First-principles data

| Formula | Symmetry | Case | expt. | Method | E<sub>vac</sub> − E<sub>F</sub> [eV] |
|---|---|---|---|---|---|
| Ti<sub>4</sub>FePd<sub>3</sub>(110) surface | P4/mmm, tetragonal | 10.0 Å film | - | r²SCAN | 4.11 |
| α-Ti(10-13) surface | P6<sub>3</sub>/mmc, hexagonal | - | Ti (P63/mmc): work function = 4.14 eV (contact potential) | r2SCAN+rVV10 | 3.60 |